DFT results

We ran DFT (r2SCAN) on Zr2CN [P4/mmm] and found that its mean phonon frequency (Zr) is 204 cm-1, its mean phonon frequency (C) is 542 cm-1 and its mean phonon frequency (N) is 464 cm-1.